Computed values

## SnTaS2 [P-6m2, hexagonal]
r²SCAN results
Re εr at 633 nm wavelength: -2.3
imaginary part of the dielectric function at 633 nm: 10

## La2Ag [I4/mmm, tetragonal]
r²SCAN results
Re εr at 633 nm wavelength: -9.3
imaginary part of the dielectric function at 633 nm: 20

## Ca5CuAg4 [P4/mmm, tetragonal]
r²SCAN results
Re εr at 633 nm wavelength: -9.9
imaginary part of the dielectric function at 633 nm: 9.2

## Ga [C2/m, monoclinic]
r²SCAN results
Re εr at 633 nm wavelength: -42
imaginary part of the dielectric function at 633 nm: 40

## Ta3Cu [Cmmm, orthorhombic]
r²SCAN results
Re εr at 633 nm wavelength: -11
imaginary part of the dielectric function at 633 nm: 15

## τ-Ta2Ni21B6
r²SCAN results
Re εr at 633 nm wavelength: 1.5
imaginary part of the dielectric function at 633 nm: 26

## ScCo6Si6 [P6/mmm, hexagonal]
r²SCAN results
Re εr at 633 nm wavelength: -0.39
imaginary part of the dielectric function at 633 nm: 9.4

## Y4GeTe3 [Cmmm]
r²SCAN+rVV10 results
Re εr at 633 nm wavelength: 5.5
imaginary part of the dielectric function at 633 nm: 7.2

## Sc5TaC4 [C2/m]
r²SCAN results
Re εr at 633 nm wavelength: -1.2
imaginary part of the dielectric function at 633 nm: 15

## ScHfNiPt [F-43m, cubic]
r²SCAN results
Re εr at 633 nm wavelength: -0.27
imaginary part of the dielectric function at 633 nm: 8.9

## WPd6Au [P4/mmm, tetragonal]
r²SCAN results
Re εr at 633 nm wavelength: -11
imaginary part of the dielectric function at 633 nm: 40

## TaRhAu [Imm2, orthorhombic]
r²SCAN results
Re εr at 633 nm wavelength: 21
imaginary part of the dielectric function at 633 nm: 13